DFT results

Ti4Nb3Al (P4/mmm) was studied in r²SCAN, where its spectral reflectance R(λ) at 450 nm equals 50 %, its spectral reflectance R(λ) at 550 nm equals 60 %, its spectral reflectance R(λ) at 633 nm equals 64 % and its spectral reflectance R(λ) at 650 nm equals 64 %.

Within r2SCAN+rVV10, Th4GeAsS2 (P2/m, No. 10) is found to have a mean Bader basin volume V_Bader of Th of 23.6 Å^3, a mean Bader basin volume V_Bader of Ge of 29.6 Å^3, a mean Bader basin volume V_Bader of As of 29.5 Å^3 and a mean Bader basin volume V_Bader of S of 24.8 Å^3.

ThSbSe (P4/nmm, No. 129) was studied in r2SCAN+rVV10, where its Im ε_inter at ħω = 3 eV equals 11 and its Im ε_inter at ħω = 5 eV equals 13.

Within HSE06, the barium uranium tin sulfide Ba3U2SnS9 (P-3m1, No. 164) is found to have a calculated band gap E_g of 0.95 eV.

The point defect Mg_Al in gallium aluminum oxide GaAlO3 (R32, No. 155) was studied in r2SCAN with HSE06 band edges, where its number of unpaired spins in charge state +1 equals 0.00, its number of unpaired spins in charge state 0 equals 1 and its number of unpaired spins in charge state -1 equals 0.00.

The (0 1 0) surface plane of Mg2AlSbN4 (Pmn21, No. 31) was studied in r²SCAN, where its valence band maximum below the vacuum level equals 4.92 eV.

Within RPBE, the (2 0 -1) surface plane of intermetallic Ru2Ir3 (C2/c, No. 15) (remark: on (20−1), next to Ir and Ru) is found to have a ΔE‡(N2* dissociation, RPBE) of 2.50 eV, a RPBE activation energy for N2 dissociation from the gas phase of 2.15 eV, an E_ads(dissociated N2, adjacent fragments, RPBE) of 0.89 eV and a RPBE transition-state energy for N2 dissociation of 2.151 eV.

Within r2SCAN+rVV10, Ir (001) in contact with β-gallia-structured Ga2O3 (010) (remark: this method failed a lab check: a work of adhesion's change between two substrates) is found to have an ideal work of separation of 2.48 J/m2, a work of adhesion (lesser of the work of separation and twice the metal surface energy) of 2.48 J/m2 and a wetting angle of 108 degrees.

MgZnS2 (Pna21) was studied in the study of doping limits (r2SCAN, against HSE06's band edges), where its p-type Fermi-level pinning energy above the valence-band maximum equals 0.12 eV and its E_C − E_F at the n-type doping limit equals 0.272 eV.

A substitutional vanadium impurity at the titanium site in Heusler TiCu2Al (dopant: V, 25%) was studied in PBEsol+DMFT, where its largest local d moment surviving at long times in the paramagnet equals 1.760 Bohr magnetons and its largest instantaneous d-shell magnetic moment equals 2.517 Bohr magnetons.

Within r2SCAN+rVV10, amorphous germanium-arsenic-selenium (5 at.% Ge, 23 at.% As and 72 at.% Se) (remark: a learned potential made the glass; its conductivities tend to be high) is found to have a minimum thermal conductivity κ_min at room temperature from the Cahill model of 0.25 W/(m K), a Cahill-Pohl minimum thermal conductivity at high temperature of 0.25 W/(m K), a longitudinal sound velocity v_l of 2.10 km s⁻¹ and a shear-wave velocity V_S of 1.14 km s⁻¹.

GaPbBi (I4mm) was studied in r2SCAN, intrinsic part, bands filled at 300 K, where its SHC for spin along the spin-current direction (r2SCAN) equals 225 ħ/e S/cm and its r2SCAN SHC equals 791 ħ/e S/cm.

Within r2SCAN+rVV10, Ba2AlGeP (P21/m) is found to have a modulus of the germanium nuclear quadrupole coupling e²Qq/h of 10.1 MHz, a highest nuclear quadrupole resonance frequency of germanium of 1.57 MHz, a main component V_zz of the EFG tensor at P of -3.45 ×10²¹ V/m² and an EFG asymmetry (P) of 0.33.

the copper manganese aluminum telluride Cu2MnAlTe4 (I-42m, No. 121) was studied in r2SCAN+rVV10, where its 3d orbital population per Cu atom (occupied states) equals 9.8, its DOS-weighted average of E − E_F over occupied Cu 3d states equals -2.23 eV, its 3d orbital population per Mn atom (occupied states) equals 5.4, its DOS-weighted average of E − E_F over occupied Mn 3d states equals -3.24 eV, its 3p orbital population per Al atom (occupied states) equals 1.8 and its 5s orbital population per Te atom (occupied states) equals 1.7.

a largely disordered Zr3Ni gate on a-ZrO2, interfacial oxygen 7 nm⁻² was studied in r2SCAN with HSE06 band edges (remark: a learned potential made the glass; doubtful), where its p-type barrier height equals 4.344 eV.

K2NaCeF8 (I-4m2) was studied in r²SCAN, where its T_C equals 49 K, its T_MFA equals 131 K, its Weiss temperature equals 131 K and its energy span of the magnon dispersion equals 1180 meV.